{"formula": "Y3InGaN5", "sg": "R3m", "xc": "DFT (LDA)", "unit-cell volume (hexagonal axes) [Å³]": 378.6, "number of formula units Z": 3, "volume per atom [Å³]": 12.62}
{"formula": "HgZn4SSe4", "sg": "R3m, No. 160", "xc": "Stillinger-Weber (force field)", "unit-cell volume (hexagonal axes) [Å³]": 695.6, "number of formula units Z": 3, "volume per atom [Å³]": 23.19}